DFT-r2SCAN predicts that Au3BaGe (P4/nmm) has a B_0 of 73 GPa.